DFT results

[r²SCAN] ScHfZr3 [Cm]: density ρ = 7.111 g cm⁻³, ⟨d_NN⟩ = 3.181 Å, lattice constant a = 10.12 Å, lattice constant b = 4.508 Å, c = 7.166 Å, β angle of the conventional unit cell = 134.8 degrees
[r²SCAN] L10 CrPt: density ρ = 14.32 g cm⁻³, ⟨d_NN⟩ = 2.719 Å, lattice constant a = 2.741 Å, c = 3.813 Å, average distance from the Cr site to its 12 nearest neighbors = 2.726 Å